We ran r2SCAN shifted to the HSE06 gap on Ba2PdF6 (Cmce, No. 64) and found that its direct absorption onset at α = 1 μm⁻¹ is 4.42 eV, its computed absorption threshold measured from the band-gap energy is 0.32 eV, its direct absorption onset at α = 10 μm⁻¹ is 6.99 eV, its absorption coefficient at 589 nm from direct transitions is 0.00 per μm and its ideal PCE at 0.5 μm absorber thickness (direct transitions only) is 0.0 %.